{"formula": "Pt2NaKRb2C4", "sg": "Cm", "xc": "r2SCANh", "cell volume [Å³]": 480.6, "number of atoms in the cell": 20, "volume per atom [Å³]": 24.03}
{"formula": "Ta-W-Mo compound TaW2Mo4", "sg": "Cm", "xc": "GGA-PBEsol", "cell volume (Z = 2) [Å³]": 219.9}
{"formula": "AgNaSiF6", "sg": "Pnma", "xc": "r²SCAN", "cell volume (Z = 4) [Å³]": 499.7}
{"formula": "SrAgSF", "sg": "P4/nmm", "xc": "PET-OMAD-S (machine-learned potential)", "cell volume [Å³]": 145.2, "number of atoms in the cell": 8}
{"formula": "lead hafnium oxide PbHfO3", "sg": "R-3", "xc": "GGA-PBE", "cell volume (hexagonal axes) [Å³]": 573.0, "number of atoms in the cell": 30}
{"formula": "FeRhP6", "sg": "C2/m", "xc": "r²SCAN", "cell volume [Å³]": 491.8, "number of formula units Z": 4, "volume per atom [Å³]": 15.37}
{"formula": "Ti-Re-Ni-Cu compound Ti3Re2NiCu3", "sg": "I4mm", "xc": "r²SCAN", "cell volume [Å³]": 244.1, "number of atoms in the cell": 18}
{"formula": "zirconium telluride Zr5Te4", "sg": "I4/m", "xc": "MACE-MPA-0 (machine-learned potential)", "cell volume (Z = 2) [Å³]": 460.0}
{"formula": "potassium sodium gold antimonide K3NaAu2Sb2", "sg": "Pm", "xc": "r²SCAN", "cell volume (8 atoms) [Å³]": 254.5}
{"formula": "La-Sn compound La5Sn3", "sg": "P6_3/mcm", "xc": "GGA-PBEsol", "cell volume [Å³]": 524.8, "number of formula units Z": 2}
{"formula": "scandium zirconium nitride ScZr4N", "sg": "C2/c", "xc": "r²SCAN", "cell volume [Å³]": 488.2, "number of atoms in the cell": 24}
{"formula": "strontium antimonide Sr3Sb", "sg": "Pnma", "xc": "r2SCAN+rVV10", "cell volume [Å³]": 685.3, "number of formula units Z": 4}